Simulation summary

When WFeAl intermetallic [I4mm] is calculated with r2SCAN meta-GGA, the quadrupole coupling size (Al) is 2.63 MHz and the highest NQR line (Al) is 0.788 MHz.
When Pt2In2B [Immm] is calculated with PET-MAD-S 1.6 (machine-learned potential), the lowest optical phonon at the zone centre (negative if imaginary) is 62.54 cm⁻¹.
When CaMgGe (calcium magnesium germanide) [Pnma] is calculated with r²SCAN with HSE06 band edges, the p type limit above valence band is -1.15 eV and the n type limit below conduction band is -0.53 eV.
We ran r²SCAN+rVV10 on C₁₂H₁₅NO [P2₁] and found that its elastic constant (C11) is 18.5 GPa, its elastic constant (C12) is 6.8 GPa, its elastic constant (C13) is 9.4 GPa, its elastic constant (C22) is 20.0 GPa, its elastic constant (C23) is 8.4 GPa and its elastic constant (C33) is 15.6 GPa.
We ran DFT (PBEsol) on LiZrRuSb (lithium zirconium ruthenium antimonide) [F-43m] and found that its static dielectric constant is 34.
When MoPd2Ge3 [Pmc21] is calculated with r2SCAN meta-GGA, the electrons per atom (filled shells, Mo 4d) is 5.5, the band centre from the Fermi level (filled shells, Mo 4d) is -2.64 eV, the electrons per atom (filled shells, Pd 4d) is 9.2, the band centre from the Fermi level (filled shells, Pd 4d) is -3.86 eV, the electrons per atom (filled shells, Ge 4s) is 1.4 and the band centre from the Fermi level (filled shells, Ge 4s) is -9.11 eV.
When Rb2Cr2TiSe6 [C2/m] is calculated with r²SCAN+rVV10, the effective density of valence states at 300 K is 4.6e+19 per cm³, the distance to the next valence band of its spin is 0.00 eV and the distance to the valence top of the other spin is 0.07 eV.
When CeSc₃Ru₃ intermetallic [R3m] is calculated with r2SCAN meta-GGA, the quadrupole coupling size (Ru) is 167 MHz and the highest NQR line (Ru) is 49.8 MHz.
We ran r2SCAN meta-GGA on the 121Sb Mössbauer spectrum of Mg3Pt12Sb [P4/mmm] and found that its isomer shift against InSb (Sb) is -0.04 mm/s, its quadrupole coupling (Sb) is -2.68 mm/s, its field gradient Vzz (Sb) is 6.11 ×10²¹ V/m² and its field gradient's asymmetry (Sb) is 0.00.
We ran r2SCAN meta-GGA on AgRu₂P₄O₁₄ [P-1] (at T = 300 K) and found that its lattice thermal conductivity within one 100 nm grain (a) is 2.4 W/(m K) and its lattice thermal conductivity within one 100 nm grain (c) is 1.5 W/(m K).
When BaZn₄Sn₁₂ intermetallic [Im-3] is calculated with r2SCAN meta-GGA, the field gradient Vzz (Ba) is 0.00 ×10²¹ V/m², the field gradient Vzz (Zn) is 1.88 ×10²¹ V/m², the field gradient's asymmetry (Zn) is 0.00, the quadrupole coupling size (Zn) is 5.55 MHz, the highest NQR line (Zn) is 1.66 MHz and the field gradient Vzz (Sn) is -10.2 ×10²¹ V/m².
When Au₄GaSn₅ intermetallic [Immm] is calculated with r2SCAN meta-GGA, the unscreened plasma energy of free electrons is 5.47 eV, the least unscreened plasma energy over polarisations is 4.73 eV, the lowest plasmon is 11.90 eV, the plasmonic quality −ε1/ε2 at 633 nm is 1.0, the sunlight absorbed by an opaque piece is 24 % and the daylight through a 10 nm film is 21 %.
We ran r2SCAN meta-GGA on Zr₅Sn₃Si (zirconium tin silicide) [P6₃/mcm] and found that its vibrational free energy (50 K) is 31 meV/atom, its vibrational free energy (100 K) is 27 meV/atom, its vibrational free energy (200 K) is 8 meV/atom, its vibrational free energy (298 K) is -22 meV/atom, its vibrational free energy (600 K) is -156 meV/atom and its vibrational free energy (1000 K) is -393 meV/atom.
We ran r2SCAN meta-GGA on LaPdAl [P-62m] and found that its field gradient Vzz (La) is 13.6 ×10²¹ V/m², its field gradient's asymmetry (La) is 0.56, its quadrupole coupling size (La) is 67.7 MHz, its highest NQR line (La) is 14.0 MHz, its field gradient Vzz (Al) is -1.06 ×10²¹ V/m² and its field gradient's asymmetry (Al) is 0.38.
When Co₂Rh₉Ir intermetallic [P4/mmm] is calculated with r2SCAN meta-GGA, the mean Bader basin volume (Co) is 10.2 Å³, the mean Bader basin volume (Rh) is 14.0 Å³ and the mean Bader basin volume (Ir) is 15.1 Å³.
We ran r²SCAN+rVV10 on Sr₂CePaAs₄ (strontium cerium protactinium arsenide) [P2/m] and found that its volume is 28 Å³/atom.
We ran rev-vdW-DF2 on SeOI₂ [Pmmn] and found that its shear modulus (Hill average) is 9.84 GPa, its Young's modulus (Hill average) is 24.52 GPa and its Poisson's ratio (Hill average) is 0.246.
We ran r2SCAN meta-GGA on RbMnCoAs₂ (rubidium manganese cobalt arsenide) [I-4m2] and found that its nearest neighbours (Co–As) is 2.41 Å, its nearest neighbours (Mn–As) is 2.41 Å and its nearest neighbours (Rb–As) is 3.59 Å.
We ran derived from HSE06, and from the study of self-trapping (r²SCAN+rVV10, with the carrier's self-interaction removed), with any spin-orbit correction on KGa₃Cl₈ (potassium gallium chloride) [P2/c] and found that its calculated band gap, with any spin-orbit shift, less the depth of the self-trapped hole's level is 2.21 eV.
We ran r2SCAN meta-GGA on MnSmSbO [P4/nmm] (at T = 600 K) and found that its frequency below which heat is carried in 100 nm grains (50%) is 71 cm-1 and its frequency below which heat is carried in 100 nm grains (90%) is 356 cm-1.
When NbW₃ intermetallic [P4/mmm] is calculated with SOGGA, the elastic constant C13 is 190.6 GPa, the elastic constant C33 is 486.2 GPa, the elastic constant C44 is 123.1 GPa, the Poisson's ratio (Hill average) is 0.302, the longitudinal speed of sound in a polycrystal is 5.292 km/s and the transverse speed of sound in a polycrystal is 2.817 km/s.
We ran HSE06 + SOC on a GaAs₁₋ₓSbₓ (x = 0.0625)/AlAs heterostructure (substrate: AlAs(110)) and found that its electron barrier from the first layer into the second is 0.169 eV, its hole barrier from the first layer into the second is 0.696 eV, its calculated first layer's gap is 1.128 eV and its calculated second layer's gap is 1.992 eV.
When SrBa₅S₄O₂ [C2/m] is calculated with DFT (PBEsol), the calculated band gap is 1.9 eV.
When Y2CoRu3 [R-3m] is calculated with r2SCAN meta-GGA, the net magnetic moment is 0.1 μB/atom.
We ran a hydrogen-like model (on r²SCAN's band mass) on interstitial Na (Naᵢ) in K₂Zn₂O₃ (potassium zinc oxide) [P2₁/c] (remark: a hydrogen-like estimate) and found that its defect's donor level, below the conduction-band bottom is 0.04 eV and its defect's deepest level, from the nearer band edge is 0.04 eV.
We ran r2SCAN meta-GGA on LaNiRhGe₂ (lanthanum nickel rhodium germanide) [I-4m2] and found that its resistivity times mean free path along worst axis is 18.1 ×10⁻¹⁶ Ω m² and its spin polarisation of current is 21 %.
When Y₂ZnAl intermetallic [Amm2] is calculated with PET-MAD-S 1.6 (machine-learned potential), the lowest optical phonon at the zone centre (negative if imaginary) is 108.4 cm⁻¹.
When CeV3(BO3)4 [R32] is calculated with HSE06 hybrid DFT, the sizes of the largest moments within atomic spheres (V) is 1.55 μB and the sizes of the largest moments within atomic spheres (Ce) is 0.95 μB.
Experimentally, In2Se3 (phase not stated) has a formation enthalpy of -345.6 kJ/mol, or -0.7164 eV/atom (298 K). When In2Se3 [R-3m] is calculated with HSE06+D3, the formation energy is -0.6 eV/atom.
We ran r2SCAN meta-GGA on BaSc₄Zn₅ intermetallic [P4/mmm] and found that its unscreened plasma energy of free electrons is 3.69 eV, its least unscreened plasma energy over polarisations is 2.51 eV, its lowest plasmon is 11.88 eV, its plasmonic quality −ε1/ε2 at 633 nm is 0.04, its sunlight absorbed by an opaque piece is 45 % and its daylight through a 10 nm film is 28 %.
When V₆Rh₁₂Zn intermetallic [R-3] is calculated with r2SCAN meta-GGA, the quadrupole coupling size (Zn) is 2.55 MHz and the highest NQR line (Zn) is 0.765 MHz.
We ran HSE06+D3(BJ) on Ge₂SSe₃ [Cm] and found that its calculated band gap is 1.7 eV.